Computed values

RuNb3(PO4)6 in R3, #146 / r²SCAN / shortest P–O distance: 1.49 Å / shortest Nb–O distance: 1.94 Å / shortest Ru–O distance: 2.02 Å
Cs2RbAg2Br7 in I4/mmm / r2SCAN+rVV10 / shortest Ag–Br distance: 2.65 Å / shortest Cs–Br distance: 3.58 Å / shortest Rb–Br distance: 3.66 Å
La5TaN6 in C2/m, #12 / r²SCAN / shortest Ta–N distance: 2.19 Å / shortest La–N distance: 2.50 Å
CsMgRhF6 in Imma, #74 / r²SCAN / shortest Mg–F distance: 1.93 Å / shortest Rh–F distance: 1.97 Å / shortest Cs–F distance: 3.12 Å
HfPdAuZn in F-43m, #216 / r²SCAN / shortest Hf–Au distance: 2.79 Å / shortest Hf–Pd distance: 2.79 Å / shortest Pd–Zn distance: 2.79 Å
Ag2HgSiSe2S2 in Fmm2 / r²SCAN / shortest Si–S distance: 2.13 Å / shortest Si–Se distance: 2.30 Å / shortest Ag–S distance: 2.52 Å / shortest Hg–Se distance: 2.64 Å
Sc4PS3 in I4/mmm, #139 / r²SCAN / shortest Sc–P distance: 2.54 Å / shortest Sc–S distance: 2.62 Å
CaZnAs in C2/m, #12 / r²SCAN / shortest Zn–As distance: 2.55 Å / shortest Ca–As distance: 2.89 Å
NaCa3Mg3FeSi8O24 in P2, #3 / r2SCAN+U / shortest Si–O distance: 1.58 Å / shortest Fe–O distance: 1.95 Å / shortest Mg–O distance: 2.04 Å / shortest Ca–O distance: 2.33 Å / shortest Na–O distance: 2.38 Å
YFeRuGe2 in I-4m2, #119 / r²SCAN / shortest Fe–Ge distance: 2.45 Å / shortest Ru–Ge distance: 2.45 Å / shortest Y–Ge distance: 3.09 Å
LaScSn6 in P4/mmm, #123 / r²SCAN / shortest Sc–Sn distance: 3.21 Å / NN Sn–Sn separation: 3.21 Å / shortest La–Sn distance: 3.36 Å
Rb2Ce2TiSe6 in C2/m / r2SCAN+rVV10 / shortest Ti–Se distance: 2.61 Å / shortest Ce–Se distance: 2.95 Å / shortest Rb–Se distance: 3.39 Å
C10H10Cd2N4O10 in P21/c, #14 / r2SCAN+rVV10 / shortest Cd–N distance: 2.26 Å
BiNiIn2S6 in P21/m, #11 / r2SCAN+rVV10 / shortest Ni–S distance: 2.15 Å / shortest In–S distance: 2.54 Å / shortest Bi–S distance: 2.65 Å
Sr4Fe4O11 in Pnnm, #58 / r2SCAN+U / shortest Fe–O distance: 1.86 Å / shortest Sr–O distance: 2.64 Å
OsHBrCl6 in P1, #1 / r2SCAN+rVV10 / shortest H–Cl distance: 1.46 Å / shortest Os–Cl distance: 2.26 Å / shortest Br–Cl distance: 2.38 Å
LaAuSnTe3 in Cmcm, #63 / r2SCAN+rVV10 / shortest Au–Te distance: 2.79 Å / shortest La–Te distance: 3.20 Å / shortest Sn–Te distance: 3.20 Å
YInBi2 in P4/mmm, #123 / r2SCAN+rVV10 / NN Bi–Bi separation: 3.13 Å / shortest Y–In distance: 3.27 Å
NaSbTeSe in R3m, #160 / r2SCAN+rVV10 / shortest Sb–Se distance: 2.93 Å / shortest Na–Se distance: 2.98 Å / shortest Sb–Te distance: 3.04 Å
SiAt4O12 in P-1, #2 / r²SCAN / shortest Si–O distance: 1.79 Å / shortest At–O distance: 1.91 Å
SrSc2Ni9 in R-3m, #166 / r²SCAN / NN Ni–Ni separation: 2.39 Å / shortest Sc–Ni distance: 2.79 Å / shortest Sr–Ni distance: 2.83 Å
Sr3Cu2Sc2O5S2 in I4/mmm, #139 / r²SCAN / shortest Sc–O distance: 1.98 Å / shortest Cu–S distance: 2.42 Å / shortest Sr–O distance: 2.53 Å
Co2GaAl in P4/mmm, #123 / r²SCAN / shortest Co–Ga distance: 2.46 Å / shortest Co–Al distance: 2.47 Å
YCuSnTe3 in Pnma / r2SCAN+rVV10 / shortest Cu–Te distance: 2.58 Å / shortest Y–Te distance: 3.02 Å / shortest Sn–Te distance: 3.19 Å